We ran optB88-vdW on Mg2LaNi9 (R-3m, rhombohedral) (remark: doubtful) and found that its total magnetic moment per formula unit is 1.67 μ_B.